1. UW4C4 in P4/m: r2SCAN meta-GGA E_hull 79 meV per atom, cohesive energy (E_coh) 7.70 eV/atom, N(EF) 0.47 per eV per atom, γ_band 9.90 mJ/(mol K²), density ρ 15.35 g/cm³, formation enthalpy with spin-orbit coupling -0.165 eV/atom
2. Ni7InGe2 in I4/mmm: r2SCAN meta-GGA E_hull 128 meV per atom, cohesive energy (E_coh) 4.38 eV/atom, N(EF) 0.40 per eV per atom, γ_band 9.4 mJ/(mol K²), density ρ 8.63 g/cm³
3. trigonal Hf2NiPd3Al2 in P3m1, #156: r2SCAN meta-GGA E_hull 18 meV per atom, cohesive energy (E_coh) 5.39 eV/atom, N(EF) 0.57 per eV per atom, γ_band 10.80 mJ/(mol K²), density ρ 10.11 g/cm³, formation enthalpy with spin-orbit coupling -0.780 eV/atom
4. TaAl3 in Pmmn: r2SCAN meta-GGA E_hull 34 meV per atom, cohesive energy (E_coh) 5.02 eV/atom, N(EF) 0.05 per eV per atom, γ_band 0.44 mJ/(mol K²), density ρ 6.94 g/cm³, formation enthalpy with spin-orbit coupling -0.330 eV/atom [experiment: TaAl3 (DO22, I4/mmm): cohesive energy = 4.79 eV per atom (derived from heat of formation); TaAl3 (I4/mmm): formation enthalpy = -26.1 kcal/mol (298 K); TaAl3 (tetragonal, I4/mmm): density = 6.74 g/cm³ (theoretical density)]
5. orthorhombic Y3IrPt2In2Sn in Amm2, #38: r2SCAN meta-GGA E_hull 1 meV per atom, cohesive energy (E_coh) 5.38 eV/atom, N(EF) 0.69 per eV per atom, γ_band 14.67 mJ/(mol K²), density ρ 10.27 g/cm³, formation enthalpy with spin-orbit coupling -1.044 eV/atom
6. Sr3Cu3Ga in C2/m: r2SCAN meta-GGA E_hull 57 meV per atom, cohesive energy (E_coh) 2.98 eV/atom, N(EF) 0.56 per eV per atom, γ_band 9.24 mJ/(mol K²), density ρ 4.71 g/cm³
7. monoclinic Ca2Ag3Al2 in C2/m, #12: r2SCAN meta-GGA E_hull 64 meV per atom, cohesive energy (E_coh) 3.10 eV/atom, N(EF) 0.43 per eV per atom, γ_band 7.14 mJ/(mol K²), density ρ 4.93 g/cm³
8. tetragonal TiMo5Al2 in P-4m2, #115: r2SCAN meta-GGA E_hull 1 meV per atom, cohesive energy (E_coh) 5.28 eV/atom, N(EF) 0.49 per eV per atom, γ_band 9.36 mJ/(mol K²), density ρ 7.91 g/cm³
9. tetragonal LaPtIn5 in P4/mmm, #123: r2SCAN meta-GGA E_hull 0.0 meV per atom, cohesive energy (E_coh) 3.70 eV/atom, N(EF) 0.40 per eV per atom, γ_band 6.65 mJ/(mol K²), density ρ 8.74 g/cm³, formation enthalpy with spin-orbit coupling -0.607 eV/atom
10. orthorhombic YFeAl in Imma, #74: r2SCAN meta-GGA E_hull 50 meV per atom, cohesive energy (E_coh) 4.40 eV/atom, N(EF) 0.55 per eV per atom, γ_band 3.87 mJ/(mol K²), density ρ 5.09 g/cm³
11. hexagonal La3Pt2CuIn3 in P-62m, #189: r2SCAN meta-GGA E_hull 0.0 meV per atom, cohesive energy (E_coh) 4.73 eV/atom, N(EF) 0.52 per eV per atom, γ_band 10.98 mJ/(mol K²), density ρ 9.41 g/cm³, formation enthalpy with spin-orbit coupling -0.910 eV/atom
12. monoclinic Ta2Al3 in C2/m, #12: r2SCAN meta-GGA E_hull 74 meV per atom, cohesive energy (E_coh) 5.61 eV/atom, N(EF) 0.39 per eV per atom, γ_band 4.55 mJ/(mol K²), density ρ 8.96 g/cm³, formation enthalpy with spin-orbit coupling -0.274 eV/atom [experiment: Ta2Al3 (phase not stated): formation enthalpy = -94.6 kJ/mol (298 K, Knudsen effusion mass spectrometry)]
13. tetragonal LaPt2GaGe in P4/nmm, #129: r2SCAN meta-GGA E_hull 1 meV per atom, cohesive energy (E_coh) 5.46 eV/atom, N(EF) 0.54 per eV per atom, γ_band 6.40 mJ/(mol K²), density ρ 11.45 g/cm³, formation enthalpy with spin-orbit coupling -1.044 eV/atom
14. rhombohedral RhSb3S8 in R-3m, #166: r²SCAN+rVV10 E_hull 70 meV per atom, cohesive energy (E_coh) 3.53 eV/atom, N(EF) 0.46 per eV per atom, γ_band 13.0 mJ/(mol K²), density ρ 4.57 g/cm³, formation enthalpy with spin-orbit coupling -0.286 eV/atom
15. orthorhombic Ti2NbMo in Cmcm, #63: r2SCAN meta-GGA E_hull 41 meV per atom, cohesive energy (E_coh) 5.39 eV/atom, N(EF) 1.15 per eV per atom, γ_band 10.84 mJ/(mol K²), density ρ 7.06 g/cm³
16. Ca2NiZn3Ge4 in P-4m2: r2SCAN meta-GGA E_hull 63 meV per atom, cohesive energy (E_coh) 3.25 eV/atom, N(EF) 0.38 per eV per atom, γ_band 9.1 mJ/(mol K²), density ρ 5.67 g/cm³